Calculated properties

[r2SCAN] Zr2MnOs3 (space group R-3m), recoil-free γ-ray resonance absorption by osmium-189: Os IS (vs. 189Ir source) = -1.43 mm/s